{"formula": "RuCoPt2Al6", "sg": "P3m1", "xc": "AM05", "unit cell volume [Å³]": 150.5, "number of atoms in the cell": 10}
{"formula": "C2H8CdCl3N", "sg": "P21/c", "xc": "r2SCAN+rVV10", "conventional cell volume (60 atoms) [Å³]": 729.6}
{"formula": "K21Na19Cl40", "sg": "Imm2", "xc": "r2SCAN+rVV10", "cell volume (160 atoms) [Å³]": 4227}
{"formula": "NiCo2S4", "sg": "Fd-3m", "xc": "PET-OMat-S (machine-learned potential)", "cell volume V (56 atoms) [Å³]": 814.5, "volume per atom [Å³]": 14.55}
{"formula": "NaMn3O4", "sg": "Pm-3m", "xc": "PBE+U", "unit cell volume (8 atoms) [Å³]": 88.24}
{"formula": "Rh6CoCuGa8", "sg": "I4/mmm", "xc": "DFT (PBEsol)", "conventional cell volume (32 atoms) [Å³]": 421.3}
{"formula": "La4In2O", "sg": "I4/mmm", "xc": "HSE03", "unit cell volume [Å³]": 423.6, "number of atoms in the cell": 14}
{"formula": "Ba2AuS2Br", "sg": "R-3m", "xc": "DFT (PBEsol)", "volume of the conventional unit cell (hexagonal axes) [Å³]": 661.2, "number of atoms in the cell": 18}
{"formula": "Pt6AgIn", "sg": "P4/mmm", "xc": "DFT (PBEsol)", "cell volume (8 atoms) [Å³]": 124.9}
{"formula": "Lu3Au3Sb4", "sg": "I-43d", "xc": "HSE06 hybrid DFT", "volume of the unit cell (40 atoms) [Å³]": 939.2, "volume per atom [Å³]": 23.48}
{"formula": "CrTiZrN3", "sg": "P3m1", "xc": "DFT (PBE)", "cell volume V (Z = 1) [Å³]": 60.97}
{"formula": "L12 PtCu3", "xc": "r2SCAN meta-GGA", "unit cell volume [Å³]": 50.03, "number of formula units Z": 1, "volume per atom [Å³]": 12.51}
{"formula": "Mg2Ti(CN2)N2", "sg": "C2/m", "xc": "r2SCAN+rVV10", "volume of the unit cell (16 atoms) [Å³]": 166.9, "volume per atom [Å³]": 10.43}
{"formula": "zircon-type ScPO4", "xc": "PET-OMAD-S (machine-learned potential)", "volume of the unit cell (Z = 4) [Å³]": 251.2, "volume per atom [Å³]": 10.47}
{"formula": "HfTiO4", "sg": "I4_1/a", "xc": "WC", "conventional cell volume [Å³]": 252.1, "number of atoms in the cell": 24}
{"formula": "Li4Al3H13", "sg": "I-43m", "xc": "r2SCAN meta-GGA", "conventional cell volume [Å³]": 473.6, "number of formula units Z": 2}